DFT results

| Compound | Space group | Case | Method | Remark | Result |
|---|---|---|---|---|---|
| Ba$_{2}$CaIn$_{2}$P$_{4}$ | C2/m | (001) surface, top layer Ba, then P, from the bulk band edges | r²SCAN+rVV10 | The ionisation energy lies outside the usual range, so it may be wrong | surface ionization potential (IP) 1.73 eV |
| pucherite (bismuth vanadium tetraoxide) | - | chlorine replacing oxygen (Cl$_{\mathrm{O}}$), Wyckoff position 8d at (0.15, 0.31, 0.04) | r²SCAN with HSE06 band edges | further charges may be stable | unpaired electron number in the q = +1 state 0.00; unpaired electron number in the q = 0 state 1 |
| PdAg | P$\bar{6}$m2 | - | DFT (r2SCAN) | - | unscreened Drude plasma frequency ħω_p 6.41 eV; smallest principal value of unscreened ħω_p 6.02 eV; lowest volume plasmon energy E$_{p}$ 6.98 eV; −Re(ε)/Im(ε) at a wavelength of 633 nm 0.38; solar absorptance α$_{s}$ (opaque) 36 %; light transmittance τ$_{v}$ of a 10 nm layer 30 % |
| BaVO$_{2}$(SeO$_{3}$)F | Pbca | - | r²SCAN shifted to the HSE06 gap | - | photon energy at which the direct absorption coefficient reaches 1 μm⁻¹ 4.60 eV; calculated absorption onset energy minus bandgap 0.03 eV; photon energy at which the direct absorption coefficient reaches 10 μm⁻¹ 4.72 eV; direct-transition absorption coefficient α(589 nm) 0.00 per μm; ideal solar conversion efficiency of a 0.5 micron thick PV cell without phonon-assisted absorption 0.0 % |